First-principles data

Cu8Ag (I4/mmm); r2SCAN; cell volume V 218.2 Å³; number of atoms in the cell 18; volume per atom 12.12 Å³
NiHfMg (P-62m); SevenNet-0 (machine-learned potential); cell volume V 152.6 Å³; number of atoms in the cell 9; volume per atom 16.96 Å³
CdTe; PBEsol; cell volume V 270.8 Å³; number of formula units Z 4; volume per atom 33.85 Å³
NiAu2CuSn2 (Immm); HSE06; cell volume V (Z = 2) 212.2 Å³
Sc2Se2Te (Immm); LDA; cell volume V 248.5 Å³; number of atoms in the cell 10
Ga2NiS4 (I-4); PBEsol; cell volume V 273.7 Å³; number of formula units Z 2
GdEuBr5 (C2/c); PBE+U; cell volume V (28 atoms) 842.5 Å³
InCuP2Se6 (P-31c); PBE+D3(BJ); cell volume V (20 atoms) 454.7 Å³
Ti2ScKO6 (Amm2); r2SCAN; cell volume V (Z = 2) 236.9 Å³
SnMn2MgO6 (R3); r2SCAN+U; cell volume V (hexagonal axes) 325.2 Å³; number of atoms in the cell 30
CuAsO4 (Cmmm); r2SCAN+U+rVV10; cell volume V 111.8 Å³; number of atoms in the cell 12
SnTlLi3Se4 (P-42m); r2SCAN; cell volume V (Z = 1) 277.2 Å³
CaMg2Sb2 (P-3m1); r2SCAN; cell volume V 142.3 Å³; number of formula units Z 1; volume per atom 28.46 Å³
anatase-type ZrO2 (I41/amd); RPBE; cell volume V 178.2 Å³; number of formula units Z 4; volume per atom 14.85 Å³
TaPb2LuO6 (P4/mmm); PBEsol; cell volume V (Z = 1) 141.5 Å³
InMnSrP (P4/nmm); PBEsol; cell volume V 176.3 Å³; number of atoms in the cell 8; volume per atom 22.03 Å³
AlCuAg2 (Pmmm); AM05; cell volume V 59.47 Å³; number of formula units Z 1; volume per atom 14.87 Å³
NaLiCe2Br8 (P2/m); r2SCAN+U; cell volume V 404.6 Å³; number of formula units Z 1
NaAg3In4S8 (R-3m); HSE06; cell volume V (hexagonal axes, 48 atoms) 965.3 Å³
IrTeCl (P3m1); PET-MAD-S 1.6+D3(BJ) (machine-learned potential); cell volume V (3 atoms) 70.23 Å³; volume per atom 23.41 Å³
CsGaSbH (P3m1); LAK; cell volume V (Z = 1) 120.7 Å³
HoS2 (P-1); r2SCAN; cell volume V 138.3 Å³; number of atoms in the cell 6; volume per atom 23.05 Å³
CH3N3O2Se (P-1); HSE06+D3; cell volume V 241.3 Å³; number of formula units Z 2
Fe2P (Fm-3m); r2SCAN (remark: doubtful); cell volume V 140.1 Å³; number of formula units Z 4; volume per atom 11.68 Å³
α-Si3N4; PET-OMAD-S+D3(BJ) (machine-learned potential); cell volume V 291.1 Å³; number of atoms in the cell 28
SnGe4Te5 (Cm); PBE; cell volume V 596.3 Å³; number of atoms in the cell 20
V2In (I4/mmm); r2SCAN; cell volume V 98.10 Å³; number of atoms in the cell 6
L-Mg2NF; r2SCAN; cell volume V (16 atoms) 175.0 Å³; volume per atom 10.94 Å³
TlLiGeF6 (P312); r2SCAN; cell volume V (Z = 1) 138.3 Å³
Ag4TiMg (Cmmm); HSE06; cell volume V 207.4 Å³; number of atoms in the cell 12
Sc5NiIr4 (P4/mmm); r2SCAN; cell volume V (Z = 1) 164.1 Å³
spinel CuRh2S4 (Fd-3m); PET-OMat-S (machine-learned potential); cell volume V 957.8 Å³; number of formula units Z 8